Calculated properties

Crystal, Symmetry, System, Functional, Remark, Result
2H-tantalum(IV) sulfide, -, -, M11-L, doubtful: the cell's symmetry or starting geometry may have kept it from a lower structure, electronic density of states near the Fermi level (within about 0.4 eV) 0.665 states/eV per atom
In8Sb2AsP3, Pm, -, HSE06, -, electronic density of states near the Fermi level (within about 0.4 eV) 0.280 states/eV per atom
platinum trifluoride, No. 150, -, mBEEF, -, electronic density of states near the Fermi level (within about 0.4 eV) 0.348 states/eV per atom
CuNiRh₄W₂, No. 129, 2/2 SL, AM05, -, electronic density of states near the Fermi level (within about 0.4 eV) 0.734 states/eV per atom
C₈NbTa₃Ti₄, No. 12, -, HSEsol, -, electronic density of states near the Fermi level (within about 0.4 eV) 0.239 states/eV per atom
Ga₂Ge₅La₄Si, No. 5, -, r2SCAN, -, electronic density of states near the Fermi level (within about 0.4 eV) 0.394 states/eV per atom; max. Γ phonon freq. (computed cell) 344.9 cm-1
Se, Pm-3m, "I substituting for Se, 1 in 32", mTASK, -, electronic density of states near the Fermi level (within about 0.4 eV) 0.466 states/eV per atom
Pd₃Se₄, No. 12, -, SCAN, -, electronic density of states near the Fermi level (within about 0.4 eV) 0.476 states/eV per atom
HfMgPt₂Sr, No. 119, "gold substituting for platinum (AuPt), 1/10 substitution", MVS, -, electronic density of states near the Fermi level (within about 0.4 eV) 0.610 states/eV per atom
YPdSb2, P4/nmm, -, HSE12, -, electronic density of states near the Fermi level (within about 0.4 eV) 0.415 states/eV per atom
Ag₅La, No. 216, "neutral lanthanum-on-silver antisite defect (LaAg) (16-fold site), 24 atoms per supercell", PBEsol, -, electronic density of states near the Fermi level (within about 0.4 eV) 0.577 states/eV per atom
Cu₁₄InZn, No. 123, "neutral copper vacancy defect (VCu) (site 4 of 5), 32 atoms per supercell", HSE06, -, electronic density of states near the Fermi level (within about 0.4 eV) 0.237 states/eV per atom
Co₂NiPt₃, No. 123, -, HSE06, -, electronic density of states near the Fermi level (within about 0.4 eV) 0.354 states/eV per atom; DOS spin polarization near EF -41.23 %; largest atomic spin magnetic moment 2.495 μ_B
Hf₂NbRh₆Zn₃, No. 71, -, HSEsol, -, electronic density of states near the Fermi level (within about 0.4 eV) 0.295 states/eV per atom
Ni₂Pt₂Ru₂TaTi, No. 65, -, vdW-DF2, -, electronic density of states near the Fermi level (within about 0.4 eV) 0.824 states/eV per atom
Ba2FeTaO6, P4/mmm, "N substituting for O (next to 2 Ta), 1 in 24", AM05, not the ground state, electronic density of states near the Fermi level (within about 0.4 eV) 0.218 states/eV per atom; DOS spin polarization near EF -33.05 %; largest atomic spin magnetic moment 3.342 μ_B